First-principles data

Calculations on V2P5O16 [P2/c] with r2SCAN+U yield a log moment slope with log volume of 0.14 and a hydrostatic bulk modulus of 43.3 GPa. With r2SCAN+U, we obtain for Ba3 Fe2 O9 Sc1 [No. 164] a log moment slope with log volume of 0.70 and a hydrostatic bulk modulus of 135 GPa. With DFT (r2SCAN), we obtain for La4RhCu [P21/m] a log moment slope with log volume of 5.15 and a hydrostatic bulk modulus of 34.5 GPa. With DFT (r2SCAN), we obtain for Cr1 Nb2 [No. 139] a log moment slope with log volume of 13.8 and a hydrostatic bulk modulus of 176 GPa. With DFT (r2SCAN), we obtain for Ir2 Ti3 V3 [No. 25] a log moment slope with log volume of 5.79 and a hydrostatic bulk modulus of 207 GPa. Calculations on Fe4 Ni1 Ta1 [No. 216] with DFT (r2SCAN) yield a log moment slope with log volume of 1.07 and a hydrostatic bulk modulus of 183 GPa. With DFT (r2SCAN), we obtain for Sc2FeIr5B2 [P4/mbm] a log moment slope with log volume of 0.39 and a hydrostatic bulk modulus of 250 GPa. Calculations on Cu1 F2 Ni1 [No. 166] with r2SCAN+U+rVV10 yield a log moment slope with log volume of 0.03 and a hydrostatic bulk modulus of 25.9 GPa. With DFT (r2SCAN), we obtain for Bi2 O8 Ru1 Y1 [No. 65] a log moment slope with log volume of 1.18 and a hydrostatic bulk modulus of 141 GPa. With DFT (r2SCAN), we obtain for Sc2C [Cmcm] a log moment slope with log volume of 0.30 and a hydrostatic bulk modulus of 71.5 GPa. With DFT (r2SCAN), we obtain for Al1 Cu2 Zr3 [No. 123] a log moment slope with log volume of 1.05. Calculations on BaCaMg [Imma] with DFT (r2SCAN) yield a log moment slope with log volume of -0.02 and a hydrostatic bulk modulus of 16.3 GPa. With DFT (r2SCAN), we obtain for Co2 Ga3 Hf3 Ni1 [No. 189] a log moment slope with log volume of 3.20 and a hydrostatic bulk modulus of 159 GPa. Calculations on Al2 Ir3 La5 [No. 199] with DFT (r2SCAN) yield a log moment slope with log volume of 1.92 and a hydrostatic bulk modulus of 74.1 GPa. With DFT (r2SCAN), we obtain for Nb3 Sn2 Ti3 [No. 155] a log moment slope with log volume of 3.56 and a hydrostatic bulk modulus of 142 GPa. With DFT (r2SCAN), we obtain for RhAs2O6 [C2/m] a log moment slope with log volume of 0.27 and a hydrostatic bulk modulus of 160 GPa.